{"compound": "CaPdCuGe2", "space_group": "I-4m2", "method": "r²SCAN", "volume [A^3/atom]": 18.1}
{"compound": "KAlP2S7", "space_group": "No. 5", "method": "r²SCAN", "volume [A^3/atom]": 24.1}